Simulation summary

1. Ba16MoTe7O40 (P-1): r²SCANh volume of the conventional unit cell 1008 Å³, number of atoms in the cell 64, volume per atom 15.75 Å³
2. Bi3SbTe6 (R3m): GFN1-xTB (tight binding) unit cell volume (hexagonal axes) 905.5 Å³, number of atoms in the cell 30, volume per atom 30.18 Å³
3. rhombohedral antimony (R$\bar{3}$m, #166): PET-OMat-S (machine-learned potential) conventional cell volume (hexagonal axes) 192.2 Å³, number of atoms in the cell 6
4. Si12O23 (C2): r2SCAN unit cell volume 1774 Å³, number of atoms in the cell 140
5. monoclinic NiTa$_{5}$ (C2/m, #12): r2SCAN unit cell volume (12 atoms) 202.3 Å³, volume per atom 16.86 Å³
6. orthorhombic In$_{4}$NP$_{2}$As (Pmm2, #25): r2SCAN unit cell volume (Z = 1) 187.0 Å³
7. orthorhombic GeSi$_{4}$C (Imm2, #44): r2SCAN unit-cell volume 203.2 Å³, number of formula units Z 2
8. monoclinic Zn$_{2}$Ba$_{4}$Sb$_{3}$P (Cm, #8): r2SCAN volume of the conventional unit cell 686.8 Å³, number of formula units Z 2, volume per atom 34.34 Å³
9. Pt2Mo-type Ni$_{2}$Mo (Immm, #71): WC unit-cell volume 71.30 Å³, number of atoms in the cell 6
10. monoclinic HI$_{3}$ (P2$_{1}$/c, #14): r²SCAN+rVV10 cell volume (16 atoms) 582.9 Å³
11. CaTiO2S (P4/mmm): MS2 unit cell volume (Z = 1) 74.05 Å³
12. rhombohedral InScS$_{2}$ (R$\bar{3}$m, #166): PET-OMAD-S (machine-learned potential) unit cell volume (hexagonal axes, Z = 3) 258.8 Å³